First-principles data

FITeZr [#160], R3m order with 55% unlike pairs by r2SCAN+D3(BJ) -> E − E(R3m order, 40% unlike pairs) 11.23 meV atom⁻¹